First-principles data

We ran PBEsol on Pb<sub>3</sub>GeO<sub>8</sub> in R-3, No. 148 (remark: doubtful: the cell and its end members may not have kept one structure) and found that its E<sub>mix</sub> (ref. PbO<sub>2</sub> and GeO<sub>2</sub>, both Pa-3) is 9.086 meV atom⁻¹. When BaIrCuGa in R3m, No. 160 is calculated with r²SCAN, the average Bader charge of Ba is 1.23 e, the average Bader charge of Ir is -1.33 e, the average Bader charge of Cu is -0.15 e and the average Bader charge of Ga is 0.25 e. When the I<sub>i</sub> defect in bismuth(III) iodide in P-31m, No. 162 is calculated with r2SCAN+rVV10 with HSE06 band edges, the ZPL position for hole capture by a center of charge -1 is 1.44 eV, the relaxation energy E<sub>rel</sub> (hole capture, initial charge -1) is 0.60 eV, the average vibrational quantum for hole capture by a center of charge -1 is 7 meV, the Huang–Rhys factor (lower bound) for hole capture in the -1 charge state is 86.5, the classical barrier height E<sub>b</sub> for nonradiative h⁺ capture at q = -1 is 0.30 eV and the PL peak position for radiative hole capture by the -1 charge state is 0.84 eV. When Hf<sub>2</sub>Co<sub>2</sub>Cu in Immm, No. 71 is calculated with r²SCAN, the calculated E<sub>gap</sub> is 0.00 eV. We ran HSE06 on a (101) slab of Ni<sub>5</sub>Ga<sub>4</sub>Al in P4/mmm, No. 123 (8.5 Å thick film) and found that its calculated E<sub>gap</sub> is 0.00 eV. We ran r²SCAN on ScMn<sub>3</sub>Si in P4/nmm, No. 129 and found that its V/N is 15.8 A^3/atom. We ran r²SCAN on InGa in P21/m and found that its L* value is 93, its a* value is 1, its b* (CIELAB color) is -1 and its CIE 1976 a,b chroma is 1. When Nb<sub>2</sub>V<sub>3</sub>Mo in R-3m, No. 166 is calculated with r²SCAN, the zz component of the Nb electric-field-gradient tensor in its principal axis system is -1.07 ×10²¹ V/m², the electric field gradient asymmetry η at the niobium nucleus is 0.00, the abs(C<sub>Q</sub>) for Nb is 8.26 MHz, the highest NQR transition frequency for Nb is 1.38 MHz, the zz component of the V electric-field-gradient tensor in its principal axis system is 1.44 ×10²¹ V/m² and the electric field gradient asymmetry η at the vanadium nucleus is 0.38. We ran r²SCAN on Gd<sub>2</sub>GeO<sub>5</sub> in C2/c, No. 15 and found that its Pugh ratio (K/G) is 1.51, its longitudinal sound velocity is 4.60 km/s, its transverse sound velocity is 2.73 km/s, its Debye velocity is 3.02 km/s, its T<sub>D</sub> is 368 K and its minimum lattice thermal conductivity κ<sub>min</sub> is 0.94 W/(m K). We ran r2SCAN with HSE06 band edges on the Mg<sub>Li</sub> defect in ferroelectric lithium metaniobate (in the growth environment that most promotes this defect) (remark: further charges may be stable) and found that its formation energy (charge +1, Fermi level at VBM) is -3.94 eV. We ran r2SCAN with spin–orbit coupling on FPbSbSe2 in P4/nmm and found that its electronic band gap at the r2SCAN+SOC level is 0.11 eV. We ran HSE06 on Lu<sub>3</sub>NbO<sub>7</sub> in C222<sub>1</sub>, No. 20 and found that its smallest HSE06 direct gap between the first and second conduction bands near the band edge (up to 5 eV) is 0.19 eV.